Computed values

Within DFT-r2SCAN, Al8C3N4 (R-3m) is found to have an imaginary part of the interband dielectric function at 0.5 eV of 4.9, an imaginary part of the interband dielectric function at 0.75 eV of 1.9, an imaginary part of the interband dielectric function at 1 eV of 0.30, an imaginary part of the interband dielectric function at 1.25 eV of 0.09, an imaginary part of the interband dielectric function at 1.5 eV of 0.06 and an imaginary part of the interband dielectric function at 2 eV of 0.12.
hexagonal Gd2CI (#194) was studied in DFT-r2SCAN, where its imaginary part of the interband dielectric function at 0.5 eV equals 11, its imaginary part of the interband dielectric function at 0.75 eV equals 12, its imaginary part of the interband dielectric function at 1 eV equals 12, its imaginary part of the interband dielectric function at 1.25 eV equals 12, its imaginary part of the interband dielectric function at 1.5 eV equals 6.1 and its imaginary part of the interband dielectric function at 2 eV equals 4.5.
Zr2TaAl (P4/mmm) was studied in DFT-r2SCAN, where its imaginary part of the interband dielectric function at 0.5 eV equals 46, its imaginary part of the interband dielectric function at 0.75 eV equals 32, its imaginary part of the interband dielectric function at 1 eV equals 27, its imaginary part of the interband dielectric function at 1.25 eV equals 21, its imaginary part of the interband dielectric function at 1.5 eV equals 22 and its imaginary part of the interband dielectric function at 2 eV equals 19.
Within DFT-r2SCAN, cubic HfZrTa4 (#216) is found to have an imaginary part of the interband dielectric function at 3 eV of 24 and an imaginary part of the interband dielectric function at 5 eV of 11.
Within r²SCAN+rVV10, monoclinic Zr2TaSe6 (#12) is found to have an imaginary part of the interband dielectric function at 3 eV of 3.2 and an imaginary part of the interband dielectric function at 5 eV of 10.
orthorhombic CaCu3Ga5 (#63) was studied in DFT-r2SCAN, where its imaginary part of the interband dielectric function at 3 eV equals 16 and its imaginary part of the interband dielectric function at 5 eV equals 5.6.
Within DFT-r2SCAN, FeIrGa (P-62m) is found to have an imaginary part of the interband dielectric function at 3 eV of 16 and an imaginary part of the interband dielectric function at 5 eV of 7.8.
tetragonal Li2RhPtCd2In2 (#115) was studied in DFT-r2SCAN, where its imaginary part of the interband dielectric function at 0.5 eV equals 42, its imaginary part of the interband dielectric function at 0.75 eV equals 21, its imaginary part of the interband dielectric function at 1 eV equals 16, its imaginary part of the interband dielectric function at 1.25 eV equals 9.2, its imaginary part of the interband dielectric function at 1.5 eV equals 5.4 and its imaginary part of the interband dielectric function at 2 eV equals 6.2.